Calculated properties

BaAs2 (Pc)
functional: r²SCAN+rVV10
computed VBM–CBM gap: 0.52 eV

RbNdS2 (R-3m)
functional: r2SCAN meta-GGA
enthalpy of formation: -2.12 eV/atom

AuPd8Te2 (Pnma), wavelength: 633, thickness: 10
functional: r2SCAN meta-GGA
minimum plasma frequency over polarization directions: 2.45 eV
principal plasma energy ratio ħω_p,mid/ħω_p,max: 0.93
R(633 nm): 62 %
localised surface plasmon Q factor (−ε_1/ε_2) for 633 nm light: 0.34
CIE 1976 lightness (L*): 82
CIELAB a*: 0.00

PuLiCl6 (P-31m)
functional: r²SCAN+rVV10 shifted to the HSE06 gap
n(0): 1.97
optical dielectric constant: 3.89
RI at 589 nm: 2.20
long-wavelength birefringence: 0.123
birefringence Δn at 589 nm: 0.314
direct optical absorption onset E_onset at 1 μm⁻¹: 2.25 eV

SrB6 (Pm-3m)
functional: DFT-LDA
B_0: 161 GPa

OsYB4 (Pbam)
functional: r2SCAN meta-GGA
plasma frequency: 2.92 eV
Fermi velocity v_F (rms): 4.92 ×10⁵ m/s
bulk resistivity × electron mean free path: 30.2 ×10⁻¹⁶ Ω m²
smallest principal plasma frequency: 2.64 eV
largest principal plasma frequency: 3.06 eV
figure of merit ρλ along the optimal transport axis: 26.2 ×10⁻¹⁶ Ω m²

RhBa (R-3m)
functional: r²SCAN+rVV10
reflectance trough wavelength: 600 nm
dip reflectivity R_dip: 41 %

IrRuMg4Ge2 (P-6m2)
functional: r2SCAN meta-GGA
density of states at the Fermi level with spin-orbit coupling: 0.50 per eV per atom

Mo4Na3K5O16 (P1), sodium-on-potassium antisite, Wyckoff 1a (0, 0, 0), at the chemical potential limit that most favors the defect
functional: r²SCAN with HSE06 band edges
remark: further charges may be stable
formation energy (E_F = E_g/2): 0.14 eV

Cu3GdPb2Sr2O8 (P4/mmm)
functional: r2SCAN meta-GGA
energy separation to the next valence band of the same spin: 0.00 eV

CdCu2Sm2 (P4/mbm)
functional: r2SCAN meta-GGA
r2SCAN resistivity of a square wire of width 8 nm at 300 K, including any spin-orbit correction: 56.1 micro-ohm cm
Drude transport lifetime τ_tr at T = 300 K: 5.91 fs
Ziman resistivity ρ_e-ph at T = 77 K (r²SCAN plus SOC correction, if any): 10.71 micro-ohm cm
ħω_p (r²SCAN): 4.05 eV
d ln ρ_e-ph/dT at T = 300 K (r2SCAN, SOC-corrected where applicable): 0.343 % per K
resistivity anisotropy ρ_max/ρ_min (r2SCAN, with any spin-orbit correction): 1.07

beta-BaHfP2O8, vacant oxygen site, Wyckoff 2d, x = 1/3, y = 2/3, z = 0.06
functional: r²SCAN with HSE06 band edges
remark: further charges may be stable; The perfect crystal gains by a distortion that a defect or a carrier set off in another calculation, so it is probably unstable at 0 K, and these numbers are for the undistorted form; From another starting structure this defect rearranged the whole cell, so a lower form exists, its energies are upper limits, and its levels may be wrong
number of unpaired electrons in the +2 charge state: 0.00
number of unpaired electrons in the +1 charge state: 1
number of unpaired electrons in the 0 charge state: 0.00

CeTeCl, (001) film, about 8 Å thick, with O for the outermost Te
functional: DFT (PBEsol)
DOS within ~0.2 eV of E_F: 2.619 states/eV per atom
spin polarisation near the Fermi level: 100 %
largest on-site spin moment: 1.054 μ_B

KBaB5O9 (P21/c)
functional: vdW-DF2
computed E_g (direct): 4.71 eV

ZrCuZnSn (Pmmm)
functional: r2SCAN meta-GGA
B_0: 112 GPa

Zr4ZnP (P4/mcc)
functional: r2SCAN meta-GGA
real dielectric function ε_1(633 nm): -3.0
Im(ε) at 633 nm: 22